Calculated properties

[r2SCAN] Sr2ZnAl3 (space group Cm): states at the Fermi level per eV per atom of its element (Sr 4d) = 0.40, states at the Fermi level per eV per atom of its element (Zn 3d) = 0.009, states at the Fermi level per eV per atom of its element (Al 3p) = 0.37
[r2SCAN] HoRh3B2 (space group P6/mmm): reflectance (450 nm) = 46 %, reflectance (550 nm) = 54 %, reflectance (633 nm) = 58 %, reflectance (650 nm) = 59 %
[r²SCAN+rVV10] C14H14N4O6 (space group P-1): mean Bader charge (C) = 0.35 e, mean Bader charge (H) = 0.08 e, mean Bader charge (O) = -0.70 e, mean Bader charge (N) = -0.45 e
[r2SCAN] Ba2MgAu6Si (space group R-3m) (remark: metallic, and in good metals electrons carry most of the heat): bulk over shear modulus = 3.32, longitudinal sound speed = 3.04 km/s, transverse sound speed = 1.41 km/s, mean sound speed = 1.58 km/s, Debye temperature = 163 K, minimum lattice thermal conductivity = 0.39 W/(m K)
[TASK] zinc-blende ZnS (space group F-43m): computed smallest direct gap = 3.821 eV; vs measured: band gap 3.68 eV (zincblende, 300 K)
[MACE-MPA-0 (machine-learned potential)] Pb4Bi2O (space group I4/mmm), on the lattice of Ca4Bi2O: lowest optical phonon at the zone centre (negative if imaginary) = -150.3 cm⁻¹
[r²SCAN+U] Mn0.75Fe0.25SiO3 (space group P21/c), random alloy: mean sizes of spin moments in atomic spheres (Mn) = 4.18 μB, mean sizes of spin moments in atomic spheres (Fe) = 3.42 μB
[r²SCAN with HSE06 band edges] half-Heusler NbRuSb (space group F-43m), Te on Sb's site, in the growth that favours it most (remark: further charges may be stable): formation energy with Fermi level at valence band top (charge +1) = -0.75 eV, formation energy with Fermi level at valence band top (charge 0) = 0.26 eV
[r²SCAN+rVV10] C15H13N3O5 (space group P-1): computed least direct gap = 1.96 eV
[HSE06] nickel(II) metaborate (NiB2O4) (space group C2/c), parallel spins: magnetic moment = 0.3 μB per atom
[GW (G0W0@r²SCAN)] Sm2Ta2O7Cl2 (space group C2/m) (remark: 4f levels left out): computed least direct gap = 5.40 eV, quasiparticle weight at valence top = 0.76, quasiparticle weight at conduction bottom = 0.81, computed band gap with spin-orbit coupling = 5.09 eV, computed least direct gap with spin-orbit coupling = 5.32 eV
[r²SCAN+rVV10 with HSE06 band edges] Mg3HgSe4 (space group P-43m), Hg on Mg's site, in the growth that favours it most (remark: further charges may be stable): formation energy with Fermi level in mid gap = 0.07 eV
[PET-OMAD-S (machine-learned potential)] ScAuCd (space group P4/mmm): elastic constant C44 = 42.70 GPa, Poisson's ratio (Hill average) = 0.357
[r2SCAN] Sr3CaGe2 (space group Ibam): electron mass (along b) = 0.31 m_e, electron mass (along c) = 0.61 m_e, electron mass (along a) = 0.91 m_e
[r2SCAN] Mo5Ge3 (space group I4/mcm), neutral Ge vacancy, site 4a at 0 0 0.25, Ge-rich: unrelaxed formation energy = 1.57 eV, change of net moment = 0.0 μB
[r²SCAN with spin–orbit coupling] Ga3AlSb4 (space group P-43m), CB electrons (remark: The undoped crystal's own electrons and holes change the coefficient by 10 μV/K or more up to 10¹⁸ per cm³ at 600 K and up to 10¹⁹ at 900 K, and the second set's often at heavier doping and lower temperature too. Those values hang on the gap, and on giving electrons and holes the same relaxation time. r2SCAN usually makes a gap too narrow. HSE06 gives these bands a gap of 0.83 eV): Seebeck coefficient at 900 K (doping 1e+18 per cm³) = -269 μV/K, Seebeck coefficient at 900 K (doping 1e+19 per cm³) = -340 μV/K, Seebeck coefficient at 900 K (doping 1e+20 per cm³) = -182 μV/K, Seebeck coefficient at 900 K (doping 1e+21 per cm³) = -93 μV/K
[HSE06] AgGe2P3 (space group Imm2): lowest optical phonon at the zone centre (negative if imaginary) = 47.13 cm⁻¹
[r2SCAN] La3AgGeS7 (space group P6_3): largest shear thickness coupling k2 = 3.6 %, largest clamped film e31f = 0.62 C/m², largest harvesting figure = 2.6 GPa
[r²SCAN with spin–orbit coupling] Ag3TaS4 (space group P-43m), CB electrons: highest power factor over relaxation time (300 K) = 13 ×10¹⁰ W/(m K² s), highest power factor over relaxation time (600 K) = 21 ×10¹⁰ W/(m K² s), highest power factor over relaxation time (900 K) = 23 ×10¹⁰ W/(m K² s)
[PBEsol+DMFT] Fe3AlGe2 (space group Cmmm): largest lasting moment of a d shell in the paramagnet = 1.219 μB, largest instantaneous moment of a d shell = 2.016 μB, mass enhancement of the quasiparticles = 3.075
[LDA] pre-perovskite lead(II) titanate (space group I4/m): computed band gap = 2.2 eV
[r2SCAN] LaCuGeF (space group P4/nmm): formation energy = -1.9 eV per atom
[r2SCAN] amorphous Co56B35Si9 (remark: a learned potential made the glass; this method failed its lab check): vibrational thermal conductivity at 300 K = 0.86 W/(m K)
[r2SCAN] K3Pd8Hg (space group P63/mmc): volume = 20 Å³ per atom
[r²SCAN with HSE06 band edges] calcium pyrovanadate (Ca2V2O7) (space group C2/m), lithium substitutional on calcium (Li(Ca)): zero phonon line (electron capture at charge 0) = 3.72 eV, relaxation energy (electron capture at charge 0) = 1.07 eV, mean phonon energy (electron capture at charge 0) = 74 meV, lower bound on the Huang Rhys factor (electron capture at charge 0) = 14.5, classical barrier to nonradiative capture (electron capture at charge 0) = 1.64 eV, emission peak if radiative (electron capture at charge 0) = 2.65 eV
[r2SCAN] Hf5N2 (space group C2/c), neutral missing nitrogen atom (VN), under nitrogen-rich conditions: unrelaxed formation energy = 4.09 eV
[HSE06] Ga8As7P (space group F-43m), (100)-oriented surface, top layer half a layer of Ga, then 4 As, from the bulk band edges: surface ionization energy = 5.0 eV
[r²SCAN+rVV10] TlAgBaCl6 (space group P312): electron mass (in the ab plane) = 1.2 m_e, electron mass (along c) = 0.78 m_e
[PET-OMat-S (machine-learned potential)] SnGeN2 (space group P6_3/mmc): bulk modulus = 127 GPa
[SevenNet-l3i5 (machine-learned potential)] NbTiCo10 (space group R-3) (remark: without LO-TO splitting): highest zone-center phonon = 285 cm⁻¹
[r2SCAN] K2TeBr4 (space group I4/mmm), in the K2TeI4 lattice: mean electronic relative permittivity = 2.801, long-wavelength refractive index (mean over directions) = 1.674, birefringence (extraordinary less ordinary index) = -0.297
[HSE06 with spin–orbit coupling] KCaBe2(BO3)2F (space group P-31c), holes: highest power factor over relaxation time (300 K) = 19 ×10¹⁰ W/(m K² s), highest power factor over relaxation time (600 K) = 21 ×10¹⁰ W/(m K² s), highest power factor over relaxation time (900 K) = 20 ×10¹⁰ W/(m K² s)